Formula; Symmetry; Case; Theory; Remark; Result
K6Na2MnW6O24·12H2O; R-3m, No. 166; -; r2SCAN+U; -; "K-projected mean phonon frequency 120 cm⁻¹; Na-projected mean phonon frequency 195 cm⁻¹; Mn-projected mean phonon frequency 327 cm⁻¹; W-projected mean phonon frequency 182 cm⁻¹; O-projected mean phonon frequency 424 cm⁻¹; H-projected mean phonon frequency 1686 cm⁻¹"
C13H21BrMgO; P-1, No. 2; -; r2SCAN+rVV10; -; "⟨V_Bader⟩(Mg) 6.4 Å3; ⟨V_Bader⟩(H) 6.9 Å3; ⟨V_Bader⟩(C) 10.2 Å3; ⟨V_Bader⟩(O) 13.0 Å3; ⟨V_Bader⟩(Br) 42.0 Å3"
Li2ClI; I-42d, No. 122; -1.5% (001) biaxial strain; GW (G₀W₀@r2SCAN); -; calculated min. direct gap 7.031 eV
Nb2Ge; I4/mcm, No. 140; Ti substituting for Nb, site fraction 1/16; r2SCAN+SOC; -; average DOS within approximately ±0.4 eV of the Fermi level 0.670 states/eV per atom
LaZrRh; P4/nmm; -; r2SCAN; -; "stiffness matrix element C11 125 GPa; stiffness matrix element C12 70.6 GPa; stiffness matrix element C13 68.8 GPa; stiffness matrix element C33 121 GPa; stiffness matrix element C44 12.9 GPa; stiffness matrix element C66 37.0 GPa"
Fm-3m Au(111) on Aea2 Si2CN4(100); -; -; r2SCAN+rVV10 with HSE06 band edges; this method failed a lab check: a barrier's change between two metals on one substrate; "electron Schottky barrier 3.91 eV; hole Schottky barrier 1.86 eV"
In6ReSe7; P1, No. 1; intermediate pair configuration; PBEsol; doubtful: it includes the strain energy of another functional's geometry; E_int of the pair (< 0 for attraction) -0.532 eV
La2CoAlO6; R-3, No. 148; conduction-band electrons; HSE06 + spin-orbit coupling; -; "Seebeck coefficient α for a doping density of 1e+18/cm³ at 300 K -611 μV K⁻¹; Seebeck coefficient α for a doping density of 1e+19/cm³ at 300 K -414 μV K⁻¹; Seebeck coefficient α for a doping density of 1e+20/cm³ at 300 K -222 μV K⁻¹; Seebeck coefficient α for a doping density of 1e+21/cm³ at 300 K -74 μV K⁻¹"